First-principles data

crystal  space group  theory  result  experiment
NbAsO₄  No. 2  r²SCAN+rVV10  electron effective mass m* (in-plane) 1.8 m₀; electron density-of-states effective mass 3.8 m₀; electron effective density of states (Nc) at 300 K 1.9e+20 cm^-3; energy of the next conduction band above the lowest one 0.34 eV; valence-band hole effective mass 2.5 m₀; hole eff. mass (in-plane) 2.3 m₀  -
C₆H₅O₃PSn  No. 9  r²SCAN+rVV10  electron effective mass m* (in-plane) 1.9 m₀; electron density-of-states effective mass 4.2 m₀; electron effective density of states (Nc) at 300 K 2.2e+20 cm^-3; energy of the next conduction band above the lowest one 0.00 eV; valence-band hole effective mass 7.5 m₀; hole eff. mass (in-plane) 5.0 m₀  -
Pr(HSeO₃)(SeO₃)  No. 29  r²SCAN+rVV10  electron effective mass m* (in-plane) 3.8 m₀; electron density-of-states effective mass 3.8 m₀; electron effective density of states (Nc) at 300 K 1.9e+20 cm^-3; energy of the next conduction band above the lowest one 0.00 eV; valence-band hole effective mass 7.5 m₀; hole eff. mass (in-plane) 5.3 m₀  -
PbEuI4  C2/m  r²SCAN+rVV10  electron effective mass m* (in-plane) 0.37 m₀; electron density-of-states effective mass 0.50 m₀; electron effective density of states (Nc) at 300 K 8.8e+18 cm^-3; splitting between the lowest CB and the next like-spin CB 0.51 eV; separation between the spin-up and spin-down conduction band minima 0.02 eV; valence-band hole effective mass 28 m₀  -
MnTe  No. 11  r²SCAN+rVV10  electron effective mass m* (in-plane) 1.7 m₀; electron density-of-states effective mass 2.1 m₀; electron effective density of states (Nc) at 300 K 7.6e+19 cm^-3; splitting between the lowest CB and the next like-spin CB 0.30 eV; valence-band hole effective mass 0.63 m₀; hole eff. mass (in-plane) 0.44 m₀  MnTe (hexagonal, P63/mmc): hole mass 0.3 m_e (single crystal, 6e+18 carriers per cm³, 100 K, p-type, from thermopower and resistivity)
Cd₅ZnBr₁₂  No. 12  r²SCAN+rVV10  electron effective mass m* (in-plane) 0.28 m₀; electron density-of-states effective mass 0.28 m₀; electron effective density of states (Nc) at 300 K 3.8e+18 cm^-3; energy of the next conduction band above the lowest one 0.97 eV; valence-band hole effective mass 3.2 m₀; hole eff. mass (in-plane) 2.7 m₀  -